Computed values

With r²SCAN+rVV10, we obtain for LiTl3Ce2S6 in C2/m an E_hull of 30 meV atom⁻¹, a crystal binding energy relative to isolated atoms of 4.36 eV/atom, a mass density of 5.88 g/cm^3 and an E_form (SOC) of -1.343 eV/atom.

With r2SCAN, we obtain for ZrTiCuAu in P4mm a normalized volume derivative of the magnetic moment, (V/M)(dM/dV) of 20.6 and a hydrostatic bulk modulus of 132 GPa.

With r²SCAN shifted to the HSE06 gap, we obtain for Sr2RuO5 in Pnma a calculated onset–gap separation (E_onset − E_gap) of 0.01 eV, a threshold energy for direct absorption of 10 per micrometer of 1.64 eV and a theoretical maximum power conversion efficiency of a 0.5 μm thick solar cell from direct absorption of 31.2 %.

Calculations on La5Ag3 in P4/mmm with r2SCAN yield a mass density of 6.90 g/cm^3, an energy relative to the most stable decomposition products of 5 meV atom⁻¹, a crystal binding energy relative to isolated atoms of 3.73 eV/atom and a density of states at the Fermi level of 0.99 per eV per atom.

Calculations on ZnGeP2(110) on top of Ga2AsP(112) [zincblende (110)], coincidence cell 3 with r²SCAN+rVV10 yield a W_sep of 1.91 J/m², a smallest atom-to-atom distance between the two slabs of 2.34 Å and an interface dipole Δ of 0.15 eV.

With r2SCAN, we obtain for EuB5O7F3 in Cmc21 a bulk modulus B of 38 GPa.

With r2SCAN, we obtain for the LaZn2(101) surface in Imma (La-terminated, with La beneath) an electron work function of 2.46 eV.

With r²SCAN with HSE06 band edges, we obtain for the oxygen self-interstitial (O(i)) in Sr4Bi2O9 in P21/c (remark: further charges may be stable) a transition level ε(0/+1) measured from the VBM of 1.10 eV, a donor ionization energy (0/+1) of 1.26 eV, a transition level ε(-2/0) measured from the VBM of 2.34 eV and a transition level ε(-2/0) measured down from the CBM of 0.02 eV.

With PBEsol, we obtain for the neutral oxygen vacancy (VO) in pyrochlore La2Ir2O7 a vacancy-induced change in total magnetic moment of 0.00 μ_B.

With MACE-MPA-0 (machine-learned potential), we obtain for La2Rh4FeBi3 in P-4m2 (remark: not the ground state) a formation energy of -0.45 eV/atom.

With r²SCAN+rVV10, we obtain for IrO2(100) on top of CaPtF6(12-32) (remark: this method failed a lab check: work of separation) a W_sep of 0.700 J/m².

With HSE06, we obtain for calcium neptunate in C2/m a calculated band gap of 2.39 eV.

With PBEsol, we obtain for In2PbCl6 in R3 a lowest zone-center optical phonon frequency (negative if imaginary) of 37.03 cm-1, an ε_∞ (isotropic average) of 4.008, an orientationally averaged refractive index in the long-wavelength limit of 2.002 and a double refraction (n_e − n_o) of 0.009.

With r2SCAN, we obtain for Ca5Al2Si2N8 in Pbcn a second-order elastic constant C11 of 238 GPa, a second-order elastic constant C12 of 97.4 GPa, a second-order elastic constant C13 of 61.8 GPa, a second-order elastic constant C22 of 253 GPa, a second-order elastic constant C23 of 72.4 GPa and a second-order elastic constant C33 of 282 GPa.

With r2SCAN, we obtain for phosphorus substituting for oxygen (PO) (3-fold site) in beta-cobalt sulphate (1/32 substitution) (remark: not the ground state) an a-axis lattice constant of 8.751 Å, a unit-cell parameter b of 6.679 Å, a lattice parameter c of 4.733 Å, a ⟨d_NN⟩ at the dopant site of 2.091 Å and a per-atom volume change ΔV/V_0 of 1.613 %.

Calculations on GaTiI4 in C2/m with r²SCAN+U+rVV10 yield a formation energy of -0.71 eV/atom.

With r2SCAN, we obtain for Ga2(SeO4)3 in R-3 (at 300 K) a κ_lat (a axis) of 1.5 W/m·K, a phonon thermal conductivity along b of 1.5 W/m·K and a κ_L,c of 1.5 W/m·K.

With r2SCAN, we obtain for LiPd5Tl2 in I4/mmm a N(E_F) including spin-orbit coupling of 0.42 per eV per atom.

Calculations on Mn2Pd2Pt in Immm with r²SCAN + SOC yield a magnetocrystalline anisotropy coefficient of 0.70 MJ/m³ and a magneto-crystalline anisotropy energy E_MCA of 0.16 meV per magnetic atom.

With r2SCAN, we obtain for Ag2CdSiSe2S2 in C2 an average Bader charge of Ag of 0.39 e, an average Bader charge of Cd of 0.91 e, an average Bader charge of Si of 2.44 e, an average Bader charge of Se of -0.94 e and an average Bader charge of S of -1.13 e.

Calculations on the hexagonal tungsten bronze-type aluminum trifluoride(001) surface (terminated by a half-occupied layer of F, with F and Al beneath) with r2SCAN yield a surface energy of 0.98 J/m².

With r²SCAN+rVV10 shifted to the HSE06 gap, we obtain for CuInGa4Te8 in P-42m an ordinary refractive index at 589 nm of 3.48 and a c-axis refractive index at 589 nm of 3.98.

With r²SCAN+rVV10, we obtain for HoRh(110) on top of CuS(0001) a W_sep of 3.56 J/m², a shortest nearest-neighbour distance across the interface of 2.33 Å and a contact potential of 0.0323 eV.

With HSE06, we obtain for La6InGe2 in P-62m a density of electronic states g(E) within roughly 0.2 eV on either side of the Fermi level of 0.700 states/eV per atom.

Calculations on Na4SrF6 in R-3c with r2SCAN yield a formation energy of -3.08 eV/atom.

Calculations on MgPd8Sn2 in Immm with r2SCAN yield a Pd 4d partial density of states at the Fermi level per eV per Pd atom of 0.22, a Sn 5s partial density of states at the Fermi level per eV per Sn atom of 0.087 and a Sn 5p partial density of states at the Fermi level per eV per Sn atom of 0.38.

Calculations on AgMgF5 in C2/c with r²SCANh yield a calculated minimum direct band gap of 2.83 eV, a mass density of 4.06 g/cm^3 and an energy relative to the most stable decomposition products of 19 meV atom⁻¹.

With r²SCAN+D3(BJ), we obtain for Mg2Zn3Se4Te in R3m a directionally averaged hole effective mass (harmonic mean) of 0.465 m₀.

Calculations on holes in Ag2CdSnTe4 in I-42m with r²SCAN + SOC (remark: The undoped crystal's own electrons and holes change the coefficient by 10 μV/K or more up to 10¹⁹ per cm³ at 300 K, up to 10¹⁹ at 600 K and up to 10²⁰ at 900 K, and the second set's often at heavier doping and lower temperature too. Those values, of which some even have their sign reversed, hang on the gap, and on giving electrons and holes the same relaxation time. r2SCAN usually makes a gap too narrow. HSE06 gives these bands a gap of 0.38 eV) yield a Seebeck coefficient α for a doping density of 1e+18/cm³ at 300 K of 14 uV/K, a Seebeck coefficient α for a doping density of 1e+19/cm³ at 300 K of 206 uV/K, a Seebeck coefficient α for a doping density of 1e+20/cm³ at 300 K of 96 uV/K and a Seebeck coefficient α for a doping density of 1e+21/cm³ at 300 K of 34 uV/K.

Calculations on HfRu2In in Fm-3m with LDA yield a mean atomic volume of 15.9 Å^3/atom.

Calculations on Rb2PbNpO6 in Fm-3m with r2SCAN yield an E_hull of 22 meV atom⁻¹, a crystal binding energy relative to isolated atoms of 4.73 eV/atom, a mass density of 7.63 g/cm^3 and an E_form (SOC) of -2.163 eV/atom.

With r2SCAN, we obtain for the neutral hafnium vacancy (VHf) (site 1 of 2) in HfAs in R3m (supercell of 28 atoms, under hafnium-rich conditions) a formation energy of 2.38 eV.